Crystal	Space group	Method	Volume of the conventional unit cell [Å³]	Number of formula units Z
Pd3In	Pm-3m	PBE	66.41	1